Calculations on Ge5Sn3 (P3m1) with PBE yield a unit-cell volume of 226.9 Å³, a number of atoms in the cell of 8 and a volume per atom of 28.36 Å³.
Calculations on Ba2InTaO6 (Fm-3m) with PBEsol yield a unit-cell volume (Z = 4) of 566.9 Å³.